According to r²SCAN, CaScNi₂Al₄ (space group Amm2, No. 38) (on the lattice of YScNi2Al4) has an electron-phonon coupling constant λ of 0.321 and a 300 K electron mean free path of 7.104 nm.
According to PBEsol, BaGa (space group Imma) has an electron-phonon coupling constant λ of 0.703 and a 300 K electron mean free path of 2.683 nm.
According to PBEsol, V₅In (space group Cmmm, No. 65) has an electron-phonon coupling constant λ of 0.446 and a 300 K electron mean free path of 3.201 nm.
At the r²SCAN level, Al₂Cu (space group C2/m, No. 12) shows an electron-phonon coupling constant λ of 0.344 and a 300 K electron mean free path of 15.61 nm.
According to r²SCAN, BaSrTiNbO₆ (space group F4̄3m, No. 216) (on the lattice of BaSrZrNbO6) has an electron-phonon coupling constant λ of 0.319 and a 300 K electron mean free path of 5.574 nm.
According to r²SCAN, CoNiB₂ (space group Pmn2₁, No. 31) has an electron-phonon coupling constant λ of 0.262 and a 300 K electron mean free path of 7.203 nm.
According to r²SCAN, ScZr₂PdCu₂Al₃ (space group Amm2, No. 38) has an electron-phonon coupling constant λ of 0.373 and a 300 K electron mean free path of 4.237 nm.
At the r²SCAN level, Ca₂ScO₃ (space group Immm, No. 71) shows an electron-phonon coupling constant λ of 0.353 and a 300 K electron mean free path of 6.915 nm.